DFT results

crystal; space group; measured; method; remark; result
melt-quenched amorphous Zr-Si-Ti-P (28 at.% Si, 16 at.% Ti and 5 at.% P, balance Zr); -; -; r2SCAN; a learned potential made the glass; dens. 5.55 g/cc
PrMg(100) covered by Na(100); -; -; r²SCAN+rVV10; -; "work of interfacial separation 0.720 J/m2; shortest film–substrate distance 3.60 Å; interfacial contact potential 0.0650 eV"
hexagonal ZrZnSi; P-6m2; -; HSE06; -; mean atomic volume 17 Å3/atom
tetragonal PtInSi; P4/nmm; -; r2SCAN; -; "mass per unit volume 10.02 g/cc; ⟨dNN⟩ 2.580 Å; lattice constant a 4.279 Å; c-axis lattice parameter 6.119 Å; mean In–neighbor distance (10 nearest neighbors) 2.955 Å"
NiAs-type AlAs; P6_3/mmc; AlAs (F-43m): band gap 2.16 eV (298 K); HSE06; -; calculated band gap Eg 0.0 eV
NiSnOS; P-1; -; r²SCAN and HSE06; -; "frequency of the strongest IR mode 516 cm⁻¹; intensity of the strongest infrared line 916 km/mol; total infrared intensity 2718 km/mol; ωLO,max 596 cm⁻¹"
monoclinic Ba8RhPd2In; P2/m; -; r2SCAN; -; "5s orbital population per In atom (occupied states) 1.7; mean energy of the filled indium 5s states measured from the Fermi level -5.09 eV; 5p orbital population per In atom (occupied states) 3.2; mean energy of the filled indium 5p states measured from the Fermi level -0.78 eV"
monoclinic Ba2Se3; C2/m; -; r²SCAN+rVV10; -; "B/G 3.90; longitudinal sound velocity vL 3.19 km s⁻¹; speed of sound (transverse waves) 1.39 km s⁻¹; Debye velocity 1.58 km s⁻¹; TD 145 K; κph,min 0.32 W/m-K"
rhombohedral Ba4Au3; R-3m; -; r2SCAN; -; maximum ρλ over the transport axes 28.1 ×10⁻¹⁶ Ω m²
orthorhombic AlBNP; Pmc2_1; -; r2SCAN; -; formation energy -0.7 eV atom⁻¹
Pb4MgTiNb2O12; Pmm2; -; r2SCAN; -; "mh* (∥ b) 0.35 m0; hole effective mass along c 0.89 m0; mh* (∥ a) 0.95 m0"
CaCuSb; P63/mmc; -; r2SCAN; -; compression modulus 58 GPa